Simulation summary

Calculations on RhRu₂Ti₃ (P4/mmm) with r2SCAN yield a minimum titanium–ruthenium bond distance d_min of 2.64 angstrom and a minimum titanium–rhodium bond distance d_min of 2.68 angstrom.

Calculations on NbTe₄Zr₄ (I4/m) with r2SCAN yield a shear modulus G of 25.0 GPa, a Young modulus of 66.8 GPa, a negative ratio of transverse to axial strain of 0.34, a volumetric mass density of 7.18 g/cm³, a bulk modulus under hydrostatic loading of 68.9 GPa and a universal anisotropy index A^U of 8.0.

With PET-MAD-S 1.6 (machine-learned potential), we obtain for an ordered Ga₀.₂Al₀.₈P₀.₂Sb₀.₈(100) slab (Imm2) (6.4 Å thick film) a surface energy per unit area of 0.66 J/m2.

With r2SCAN, we obtain for LiPb₂S₄Sb (Imma) a partial DOS of Pb 6s states at EF per eV and Pb atom of 0.00, a partial DOS of Pb 6p states at EF per eV and Pb atom of 0.003, a partial DOS of Sb 5s states at EF per eV and Sb atom of 0.001, a partial DOS of Sb 5p states at EF per eV and Sb atom of 0.006 and a partial DOS of S 3p states at EF per eV and S atom of 0.001.

Calculations on Cr₂KO₈Tl₃ (P3̄m1) with r2SCAN yield an energy above hull (E_hull) of 3 meV/atom, a cohesive energy per atom of 4.32 eV atom⁻¹, a volumetric mass density of 5.90 g/cm³ and an energy of formation including the spin-orbit interaction of -1.652 eV atom⁻¹.

With r2SCAN + SOC, we obtain for AgCuO₈Re₂ (C2/m) a r2SCAN gap with SOC of 1.14 eV.

With r2SCAN, we obtain for Ca₂GaZn₂ (C2/c) a bandwidth of hyperbolic dispersion of 0.00 eV and a mean imaginary part of the interband dielectric function from 800 to 2500 nm of 46.

With PET-OMat-S (machine-learned potential), we obtain for NiPrSi (P4/nmm) an atomic volume of 19.4 Å³/atom.

With r2SCAN+rVV10, we obtain for ordered La₂SbTe₀.₅S₀.₅ (Imma) a partial DOS of S 3p states at EF per eV and S atom of 0.045.

Calculations on substitutional vanadium on the Sn site in inverse spinel magnesium orthostannate (Imma) with r2SCAN with HSE06 band edges yield a transition level ε(1+/0) measured from the VBM of 2.00 eV, a transition level ε(1+/0) measured down from the CBM of 2.48 eV and a transition level ε(0/1-) measured from the VBM of 3.91 eV.

With r2SCAN, we obtain for a random mixed crystal of RuSiGe (Ge fraction 0.109) (P2₁3) an E_form of -0.61 eV atom⁻¹.

Calculations on an O-site vacancy in monoclinic dysprosium(III) oxide (4i Wyckoff site with reduced coordinates (0.03, 0, 0.66)) with r2SCAN with HSE06 band edges yield a full width at half maximum of the emission band at room temperature for hole capture at charge +1 of 0.68 eV.

Calculations on substitutional Li on the Y site in LaO₄Y (Cm) with r2SCAN, against HSE06's band edges yield a donor CTL below the CB minimum of 4.83 eV and a deepest defect level measured from the nearest band edge of 1.80 eV.

Calculations on ordered Hf₀.₅Zr₀.₅GeO₄ (I4̄m2) with r2SCAN yield an average on-site harmonic force constant for hafnium of 341 N/m, an average on-site harmonic force constant for zirconium of 345 N/m, an average on-site harmonic force constant for germanium of 609 N/m and an average on-site harmonic force constant for oxygen of 276 N/m.

Experiment gives Fe3O4 (Fd-3m) a saturation moment per atom of 0.586 μB (magnetite, 0 K). With MS-PBEl, we obtain for cubic ferrosoferric oxide a magnetic moment per atom of 0.57 μ_B/atom.

With r2SCAN+rVV10, we obtain for RhTe₄V (Cm) a plasma frequency ωp of 1.91 eV, an RMS Fermi velocity of 2.65 ×10⁵ m/s, a ρ·λ of 39.4 ×10⁻¹⁶ Ω m², a minimum plasma energy ħω_p of 1.16 eV, a maximum plasma frequency of 2.60 eV and a product of bulk resistivity and mean free path (ρ0λ) along the optimal axis of 21.4 ×10⁻¹⁶ Ω m².

Calculations on ScNbRh2Bi2 (Pmn21) with r2SCAN shifted to the HSE06 gap yield a theoretical excess of the optical onset over the energy gap of 0.59 eV, a direct absorption edge (α = 10 μm⁻¹) of 1.81 eV, an α_direct at λ = 589 nm of 34 per μm and an ideal solar conversion efficiency of a 0.5 micron thick PV cell without phonon-assisted absorption of 17.4 %.

Calculations on mobile holes (h⁺) in BeCdSe₂ (I4̄2d) with HSE06 + SOC yield a Seebeck coefficient at room temperature and a carrier concentration of 1e+18 cm⁻³ of 478 μV K⁻¹, a Seebeck coefficient at room temperature and a carrier concentration of 1e+19 cm⁻³ of 290 μV K⁻¹, a Seebeck coefficient at room temperature and a carrier concentration of 1e+20 cm⁻³ of 139 μV K⁻¹ and a Seebeck coefficient at room temperature and a carrier concentration of 1e+21 cm⁻³ of 47 μV K⁻¹.

With PBEsol, we obtain for CdNSc₃ (Pm3̄m) a frequency of the lowest Γ-point optical mode (negative values denote imaginary frequencies) of 140.0 cm-1.

With r2SCAN, we obtain for CaPt4Sb2 (P42/mnm) a volumetric mass density of 12.9 g/cm³.

With r2SCAN, we obtain for BiCaPt (Pnma) a theoretical electronic band gap Eg with SOC included of 0.00 eV.

With r2SCAN, we obtain for PdPtZnAl (F-43m) a shear modulus G of 31.0 GPa, a Young modulus of 88.0 GPa, a negative ratio of transverse to axial strain of 0.42, a volumetric mass density of 11.6 g/cm³, a bulk modulus under hydrostatic loading of 184 GPa and a universal anisotropy index A^U of 30.

With r2SCAN, we obtain for KCm₂F₈ (C2/m) a plasma frequency ωp of 0.60 eV, an RMS Fermi velocity of 0.53 ×10⁵ m/s, a ρ·λ of 84.0 ×10⁻¹⁶ Ω m², a minimum plasma energy ħω_p of 0.31 eV, a maximum plasma frequency of 0.94 eV and a product of bulk resistivity and mean free path (ρ0λ) along the optimal axis of 39.4 ×10⁻¹⁶ Ω m².

Calculations on Eu₃N₈O₆P₆ (P3̄) with r2SCAN yield a fully spin-polarised energy range at the top of the valence band of 3.50 eV and a width of the fully spin-polarized energy window above the CBM of 0.42 eV.

Calculations on the IrO₂/InAlAs₂ (001) metal-semiconductor junction with r2SCAN yield an energy per unit interface area of -3.75 J/m2.

With r2SCAN+rVV10, we obtain for Ba3CaS4 (P4/mmm) an atomic volume of 30.5 Å³/atom.

Calculations on Co₃TiZn₂ (P4/mmm) with r2SCAN yield an atomic volume of 11.8 Å³/atom.

With PBE0, we obtain for the Si-Y pair (Si(Hf)–Y(Hf)) in hafnium dioxide (Pca2₁) an Eb (Si(Hf)¹⁺ + Y(Hf)¹⁻ ⇌ (Si(Hf)-Y(Hf))⁰, > 0 is attractive) of 0.43 eV, an Eb (Si(Hf)⁰ + Y(Hf)¹⁻ ⇌ (Si(Hf)-Y(Hf))¹⁻, > 0 is attractive) of 0.35 eV and an Eb (Si(Hf)²⁻ + Y(Hf)¹⁻ ⇌ (Si(Hf)-Y(Hf))³⁻, > 0 is attractive) of -0.08 eV.

With r2SCAN, we obtain for TiV₅ (P1̄) a partial DOS of Ti 3d states at EF per eV and Ti atom of 0.89 and a partial DOS of V 3d states at EF per eV and V atom of 0.87.

Calculations on AuCu₂Fe₂NiPt₂ (P4̄m2) (superlattice with a 2 + 2 repeat) with PBEsol+SOC yield a density of states N(E) averaged over approximately EF ± 0.4 eV of 0.692 states/eV per atom, a maximum site-projected spin moment of 3.092 μB and a largest single-atom μ_orb (magnitude) of 0.077 μB.

Calculations on a BCa₃N₃(110) slab (P4/mmm) (BCa3N3-terminated, with BCa3N3 beneath, from the bulk band edges) with r2SCAN yield a CBM depth below vacuum of 1.68 eV.

With r2SCAN, we obtain for Fe₂Ga₃Mn₄ (P3̄m1) a magnetic moment per atom of 2.10 μ_B/atom.